First-principles data

In$_2$GeO$_2$ [Cmcm, #63] was studied in DFT (r2SCAN), where its net magnetic moment equals 0.00 μB per atom.

Within r²SCAN+rVV10, Ru3As2 [C2/m] is found to have a net magnetic moment of 0.00 μB per atom.